Simulation summary

Calculations on glassy W–N (80 at.% W and 20 at.% N) with r2SCAN (remark: a learned potential made the glass) yield a phonon heat capacity C_v(100 K) in the harmonic approximation of 0.0979 J g⁻¹ K⁻¹, a phonon heat capacity C_v(150 K) in the harmonic approximation of 0.120 J g⁻¹ K⁻¹, a phonon heat capacity C_v(200 K) in the harmonic approximation of 0.133 J g⁻¹ K⁻¹, a phonon heat capacity C_v(250 K) in the harmonic approximation of 0.142 J g⁻¹ K⁻¹, a phonon heat capacity C_v(300 K) in the harmonic approximation of 0.148 J g⁻¹ K⁻¹ and a phonon heat capacity C_v(400 K) in the harmonic approximation of 0.155 J g⁻¹ K⁻¹.
Calculations on glassy Ga0.13Ge0.23Sb0.23Se0.41 with r2SCAN+rVV10 (remark: a learned potential made the glass) yield a phonon heat capacity C_v(100 K) in the harmonic approximation of 0.206 J g⁻¹ K⁻¹, a phonon heat capacity C_v(150 K) in the harmonic approximation of 0.244 J g⁻¹ K⁻¹, a phonon heat capacity C_v(200 K) in the harmonic approximation of 0.262 J g⁻¹ K⁻¹, a phonon heat capacity C_v(250 K) in the harmonic approximation of 0.271 J g⁻¹ K⁻¹, a phonon heat capacity C_v(300 K) in the harmonic approximation of 0.276 J g⁻¹ K⁻¹ and a phonon heat capacity C_v(400 K) in the harmonic approximation of 0.282 J g⁻¹ K⁻¹.
With r2SCAN+rVV10, we obtain for glassy Sb0.16Te0.84 (remark: a learned potential made the glass) a phonon heat capacity C_v(500 K) in the harmonic approximation of 0.195 J g⁻¹ K⁻¹ and a phonon heat capacity C_v(600 K) in the harmonic approximation of 0.196 J g⁻¹ K⁻¹.
With r2SCAN+rVV10, we obtain for amorphous Zr47Si29Y24 oxide (remark: a learned potential made the glass) a phonon heat capacity C_v(500 K) in the harmonic approximation of 0.608 J g⁻¹ K⁻¹ and a phonon heat capacity C_v(600 K) in the harmonic approximation of 0.633 J g⁻¹ K⁻¹.
With r2SCAN+rVV10, we obtain for glassy Na0.34Al0.31Si0.2Mg0.15O1.185 (remark: a learned potential made the glass) a phonon heat capacity C_v(100 K) in the harmonic approximation of 0.342 J g⁻¹ K⁻¹, a phonon heat capacity C_v(150 K) in the harmonic approximation of 0.517 J g⁻¹ K⁻¹, a phonon heat capacity C_v(200 K) in the harmonic approximation of 0.655 J g⁻¹ K⁻¹, a phonon heat capacity C_v(250 K) in the harmonic approximation of 0.764 J g⁻¹ K⁻¹, a phonon heat capacity C_v(300 K) in the harmonic approximation of 0.849 J g⁻¹ K⁻¹ and a phonon heat capacity C_v(400 K) in the harmonic approximation of 0.969 J g⁻¹ K⁻¹.
Calculations on glassy Ti0.44La0.22Si0.2Hf0.14O1.89 with r2SCAN+rVV10 (remark: a learned potential made the glass) yield a phonon heat capacity C_v(100 K) in the harmonic approximation of 0.188 J g⁻¹ K⁻¹, a phonon heat capacity C_v(150 K) in the harmonic approximation of 0.284 J g⁻¹ K⁻¹, a phonon heat capacity C_v(200 K) in the harmonic approximation of 0.360 J g⁻¹ K⁻¹, a phonon heat capacity C_v(250 K) in the harmonic approximation of 0.417 J g⁻¹ K⁻¹, a phonon heat capacity C_v(300 K) in the harmonic approximation of 0.461 J g⁻¹ K⁻¹ and a phonon heat capacity C_v(400 K) in the harmonic approximation of 0.521 J g⁻¹ K⁻¹.
With r2SCAN, we obtain for melt-quenched amorphous Fe0.73Ta0.11B0.16 (remark: a learned potential made the glass) a phonon heat capacity C_v(100 K) in the harmonic approximation of 0.190 J g⁻¹ K⁻¹, a phonon heat capacity C_v(150 K) in the harmonic approximation of 0.262 J g⁻¹ K⁻¹, a phonon heat capacity C_v(200 K) in the harmonic approximation of 0.304 J g⁻¹ K⁻¹, a phonon heat capacity C_v(250 K) in the harmonic approximation of 0.330 J g⁻¹ K⁻¹, a phonon heat capacity C_v(300 K) in the harmonic approximation of 0.347 J g⁻¹ K⁻¹ and a phonon heat capacity C_v(400 K) in the harmonic approximation of 0.366 J g⁻¹ K⁻¹.
With r2SCAN, we obtain for glassy Ti0.55Zr0.14Y0.12N0.19 (remark: a learned potential made the glass; some cells are partly ordered) a phonon heat capacity C_v(500 K) in the harmonic approximation of 0.451 J g⁻¹ K⁻¹ and a phonon heat capacity C_v(600 K) in the harmonic approximation of 0.458 J g⁻¹ K⁻¹.
With r2SCAN+rVV10, we obtain for glassy silicon aluminum oxynitride (Al/(Si+Al) = 0.26, N/(N+O) = 0.37) (remark: a learned potential made the glass) a phonon heat capacity C_v(100 K) in the harmonic approximation of 0.209 J g⁻¹ K⁻¹, a phonon heat capacity C_v(150 K) in the harmonic approximation of 0.367 J g⁻¹ K⁻¹, a phonon heat capacity C_v(200 K) in the harmonic approximation of 0.507 J g⁻¹ K⁻¹, a phonon heat capacity C_v(250 K) in the harmonic approximation of 0.627 J g⁻¹ K⁻¹, a phonon heat capacity C_v(300 K) in the harmonic approximation of 0.727 J g⁻¹ K⁻¹ and a phonon heat capacity C_v(400 K) in the harmonic approximation of 0.876 J g⁻¹ K⁻¹.
Calculations on melt-quenched amorphous Ir0.39Ti0.33Zr0.28 with r2SCAN (remark: a learned potential made the glass) yield a phonon heat capacity C_v(500 K) in the harmonic approximation of 0.210 J g⁻¹ K⁻¹ and a phonon heat capacity C_v(600 K) in the harmonic approximation of 0.211 J g⁻¹ K⁻¹.
Calculations on glassy Ge0.23Si0.37Te0.4 with r2SCAN+rVV10 (remark: a learned potential made the glass) yield a phonon heat capacity C_v(100 K) in the harmonic approximation of 0.192 J g⁻¹ K⁻¹, a phonon heat capacity C_v(150 K) in the harmonic approximation of 0.236 J g⁻¹ K⁻¹, a phonon heat capacity C_v(200 K) in the harmonic approximation of 0.263 J g⁻¹ K⁻¹, a phonon heat capacity C_v(250 K) in the harmonic approximation of 0.280 J g⁻¹ K⁻¹, a phonon heat capacity C_v(300 K) in the harmonic approximation of 0.290 J g⁻¹ K⁻¹ and a phonon heat capacity C_v(400 K) in the harmonic approximation of 0.302 J g⁻¹ K⁻¹.